Within r2SCAN+rVV10, cubic AgHfInPd (space group F-43m) is found to have a volume of the conventional unit cell (Z = 4) of 287.2 Å³. cubic B3Ba4LiN6 (space group Im-3m) was studied in SOGGA11-X, where its volume of the conventional unit cell equals 496.7 Å³, its number of atoms in the cell equals 28 and its volume per atom equals 17.74 Å³.